First-principles data

NaLi3CuAgSb2 [Pmm2] by r2SCAN+rVV10 → volume of the conventional unit cell (8 atoms) 140.9 Å³
Sn2CdPb2SeTe4 [Amm2] by DFT-PBEsol → volume of the conventional unit cell (40 atoms) 1216 Å³
Ti4Ru5Ga [P4/mmm] by DFT-r2SCAN → volume of the conventional unit cell 142.4 Å³, number of formula units Z 1
CrRu3Co2 [Amm2] by SevenNet-l3i5 (machine-learned potential) → volume of the conventional unit cell (Z = 2) 154.4 Å³, volume per atom 12.87 Å³
Ta2Se5 [C2/m] by r2SCAN+rVV10 → volume of the conventional unit cell 1212 Å³, number of formula units Z 8, volume per atom 21.64 Å³
Sc3AlN4 [Cmmm] by DFT-r2SCAN → volume of the conventional unit cell 170.4 Å³, number of formula units Z 2
Pd8Al2Sb [Imm2] by DFT-r2SCAN → volume of the conventional unit cell 342.1 Å³, number of formula units Z 2, volume per atom 15.55 Å³
TeSO4 [Ima2] by MACE-MPA-0 (machine-learned potential) → volume of the conventional unit cell 383.6 Å³, number of formula units Z 4, volume per atom 15.98 Å³